{"formula": "Na3TaTe4", "sg": "Pmn21", "xc": "r2SCAN+rVV10", "E_form [eV atom⁻¹]": -0.8}
{"formula": "monoclinic FeGe2 (iron digermanide)", "sg": "C2/m, No. 12", "xc": "r2SCAN meta-GGA", "E_form [eV atom⁻¹]": 0.2}
{"formula": "monoclinic TeCl4 (tellurium tetrachloride)", "sg": "C2/c, No. 15", "xc": "MACE-MPA-0 (a learned potential that was trained on PBE), at its own relaxed structure and not DFT's", "E_form [eV atom⁻¹]": -0.6, "measured": "formation enthalpy -0.671 eV/atom (298 K)"}
{"formula": "cubic Sn4CoFe3", "sg": "Im-3m, No. 229", "xc": "DFT (PBEsol)", "remark": "not the ground state", "E_form [eV atom⁻¹]": 0.2}